Computed values

PtSi2C2Sn [P3m1] / rev-vdW-DF2 / unit-cell volume 82.25 Å³ / number of formula units Z 1 / volume per atom 13.71 Å³
SnHgSe2 [P6_3mc] / rVV10 / unit cell volume 247.1 Å³ / number of formula units Z 2
CuInSiS4 [I-4] / r2SCAN+rVV10 / unit cell volume 286.9 Å³ / number of formula units Z 2
HfSi [F-43m] / LDA / cell volume V (8 atoms) 209.1 Å³